Calculated properties

We ran DFT-r2SCAN on CaLaMg2Ge2 (P-3m1) and found that its field gradient Vzz (Ge) is 2.09 ×10²¹ V/m², its field gradient's asymmetry (Ge) is 0.00, its quadrupole coupling size (Ge) is 9.90 MHz and its highest NQR line (Ge) is 1.65 MHz.
We ran DFT-r2SCAN on Er1 Ga1 Zn1 (No. 194) and found that its energy of formation is -0.6 eV per atom.